Computed values

| Formula | Space group | Method | Result |
|---|---|---|---|
| Ga1 N5 Sc2 Y2 | R3m | DFT (PBE) | unit cell volume (hexagonal axes, 30 atoms) 373.3 Å³; volume per atom 12.44 Å³ |
| ordered Sn₀.₂₅Ge₀.₇₅Te | C2/m | DFT (PBEsol) | unit cell volume (16 atoms) 430.4 Å³ |
| Rh1 Ti1 | P4/mmm | DFT (r2SCAN) | unit cell volume (2 atoms) 29.60 Å³ |
| TaWMo2Co12 | P-6m2 | DFT (r2SCAN) | unit cell volume 182.6 Å³; number of atoms in the cell 16 |
| Cl6 Cu1 Fe1 Rb2 | R3̄m | r²SCAN+rVV10 | unit cell volume (hexagonal axes) 1432 Å³; number of atoms in the cell 60; volume per atom 23.86 Å³ |
| Co4 Dy1 Ti4 Y1 | Cmmm | MACE-MPA-0 (machine-learned potential) | unit cell volume (20 atoms) 342.6 Å³ |
| berlinite (aluminum phosphate) | P3₁21 | DFT (r2SCAN) | unit cell volume (Z = 3) 232.0 Å³; volume per atom 12.89 Å³ |
| Ce2 Ge5 Ru3 | Ibam | DFT (r2SCAN) | unit cell volume (Z = 4) 728.0 Å³; volume per atom 18.20 Å³ |
| Ni1 Ru5 W2 | Amm2 | DFT (r2SCAN) | unit cell volume 218.8 Å³; number of formula units Z 2 |
| Al4 As3 Ga1 N2 | R3m | PET-MAD-S 1.6 (machine-learned potential) | unit cell volume (hexagonal axes, 30 atoms) 521.7 Å³ |
| Ag2 Bi1 Ga1 O4 | P3̄m1 | DFT (r2SCAN) | unit cell volume (Z = 1) 118.3 Å³ |
| Ag1 As1 I1 In1 | R3m | DFT-LDA | unit cell volume (hexagonal axes, 12 atoms) 355.7 Å³ |
| Al4 As4 In1 Sb1 | Imm2 | PET-OMAD-S (machine-learned potential) | unit cell volume 499.7 Å³; number of formula units Z 2; volume per atom 24.99 Å³ |
| CaGe₂ (calcium digermanide) | P3̄m1 | DFT (PBEsol) | unit cell volume 67.55 Å³; number of atoms in the cell 3 |
| B3 silver bromide | - | DFT (PBEsol) | unit cell volume (8 atoms) 231.2 Å³ |
| Mg2 O4 Ru1 | P4₁22 | DFT (r2SCAN) | unit cell volume (Z = 4) 301.8 Å³ |
| PtNb2S4Se2 | C2/m | rVV10 | unit cell volume 376.4 Å³; number of atoms in the cell 18 |
| ordered Hg₀.₇₅Zn₀.₂₅S | R3m | hybrid DFT (HSE06) | unit cell volume (hexagonal axes, 24 atoms) 585.8 Å³; volume per atom 24.41 Å³ |
| CoAg4Cu3 | P3m1 | EAM (force field) | unit cell volume (8 atoms) 117.9 Å³ |
| In2 N4 Sc1 Y1 | I4̄m2 | hybrid DFT (HSE06) | unit cell volume (Z = 2) 204.4 Å³; volume per atom 12.77 Å³ |
| TaP | I41md | DFT (PBEsol) | unit cell volume 123.7 Å³; number of atoms in the cell 8 |
| CaI2·2H2O | C2/m | rev-vdW-DF2 | unit cell volume 358.7 Å³; number of formula units Z 2; volume per atom 19.93 Å³ |
| Mn | Im-3m | DFT (r2SCAN) | unit cell volume 20.99 Å³; number of atoms in the cell 2 |
| Al1 B6 Zr2 | R3̄m | PET-OMAD-S (machine-learned potential) | unit cell volume (hexagonal axes, 27 atoms) 260.6 Å³ |
| CaZrSiO5 | P-1 | DFT (r2SCAN) | unit cell volume 204.3 Å³; number of atoms in the cell 16 |
| orthorhombic SiSe2 | Ibam | PBE+D3 | unit cell volume 343.6 Å³; number of atoms in the cell 12 |
| CoNi2Pt3Cu6 | C2/m | DFT (r2SCAN) | unit cell volume 301.2 Å³; number of formula units Z 2 |
| Cu1 Pt8 | I4/mmm | GFN1-xTB (tight binding) | unit cell volume 303.4 Å³; number of atoms in the cell 18 |
| C₈H₆O₅Zn | C2/c | r²SCAN+rVV10 | unit cell volume 792.8 Å³; number of atoms in the cell 80 |
| Ga1 La2 Mg1 | P4/mmm | DFT (r2SCAN) | unit cell volume (Z = 1) 114.9 Å³ |
| geversite (platinum diantimonide) | - | r²SCAN+rVV10 | unit cell volume 271.9 Å³; number of formula units Z 4 |
| TaWCo3Cu | R3m | MACE-MPA-0 (machine-learned potential) | unit cell volume (hexagonal axes) 226.5 Å³; number of atoms in the cell 18 |